DFT results

Task: estimate the r2SCAN result for SrPtCuGe₂ (strontium platinum copper germanide) in I4̄m2, no. 119.
Answer: unit cell volume (Z = 2) 192.9 Å³